{"formula": "Ag3CuGa20S32", "sg": "I-42m", "xc": "hybrid DFT (HSE06)", "net magnetic moment [μB/atom]": 0.00}
{"formula": "iron metagermanate (FeGeO3)", "sg": "C2/c", "xc": "r2SCAN+U", "net magnetic moment [μB/atom]": 0.00}